Calculated properties

AgCd₂InS₄ (100) (space group No. 82)
functional: r2SCAN+rVV10
surface energy per unit area: 0.9 J m⁻²

Sr₂Ru₅Ga₉ (space group No. 139), 99Ru Mössbauer spectrum
functional: r2SCAN
site-averaged isomer shift δ_IS (rel. to Ru metal): -0.58 mm/s

Pd₁₅PtBi₄ (space group No. 123)
functional: r2SCAN
ε′(633 nm): -7.7
Im(ε) at 633 nm: 35

EuDyCuS₃ (space group No. 62)
functional: r2SCAN
remark: 4f levels left out
E above hull: 0.0 meV per atom
ρ: 6.18 g/cm³
total magnetic moment without the Dy 4f contribution: 0.00 μB per formula unit

K₄SnTe₂Se₂ (space group No. 62)
functional: r2SCAN+rVV10
K 3p orbital occupancy per atom: 6.0
centre of gravity of the occupied K 3p states with respect to the top of the valence band: -13.39 eV
Sn 5s orbital occupancy per atom: 1.3
centre of gravity of the occupied Sn 5s states with respect to the top of the valence band: -7.39 eV
Sn 5p orbital occupancy per atom: 2.3
Te 5s orbital occupancy per atom: 1.8

Nb₃MoC₄ (space group No. 65)
functional: r2SCAN
enthalpy of formation: -0.4 eV/atom

Cs₃RhF₆ (space group No. 148)
functional: PBEsol
enthalpy of formation: -2.3 eV/atom

poitevinite (CuSO₄·H₂O), at 300 K
functional: r2SCAN
cutoff frequency for 50% of the phonon heat transport: 56 cm⁻¹
cutoff frequency for 90% of the phonon heat transport: 164 cm⁻¹